When GaRu3Sc3Ge2 in P-62m, hexagonal is calculated with DFT-r2SCAN, the interband contribution to ε2 at 3 eV is 24 and the interband contribution to ε2 at 5 eV is 7.7.

When Tl2Mg2Ba in I4/mmm, tetragonal is calculated with DFT-r2SCAN, the CIELAB lightness is 81, the CIE a* is 0.00, the CIE 1976 b* coordinate is 10 and the CIE 1976 a,b chroma is 10.

When ScBaCsBr6 in P-31c, trigonal is calculated with r2SCAN+rVV10 shifted to the HSE06 gap, the index of refraction at 589 nm for light polarized perpendicular to the c-axis is 1.76 and the refractive index along the c axis at 589 nm is 1.74.

When K2NiF4-type CoLaSrO4 in I4mm, tetragonal is calculated with r2SCAN+U, the minimum cobalt–oxygen bond distance d_min is 1.90 Å, the minimum lanthanum–oxygen bond distance d_min is 2.41 Å and the minimum strontium–oxygen bond distance d_min is 2.48 Å.

When electrons in ZrGeTe4 in Cmc21 is calculated with HSE06 with spin–orbit coupling, the maximum power factor per unit relaxation time (PF/τ) for Seebeck magnitudes ≥ 100 μV/K at 300 K is 7.0 ×10¹⁰ W/(m K² s).

We ran r2SCAN+U on Cr2SiO4 in Fddd, orthorhombic and found that its spin magnetic moment of Cr is 2.99 μ_B.

When Tl3La2NpTe6 in C2/m is calculated with r2SCAN+rVV10, the principal EFG component Vzz at the La site is 1.37 ×10²¹ V/m², the EFG asymmetry (La) is 0.14, the magnitude of CQ(La) is 6.82 MHz and the max. NQR freq. (La) is 1.46 MHz.

When VBaN3 in Cmcm, orthorhombic is calculated with PBEsol+DMFT, the long-time d-shell moment in the paramagnet (maximum over sites) is 0.000 μ_B and the maximum short-time (τ = 0) d-shell moment is 1.629 μ_B.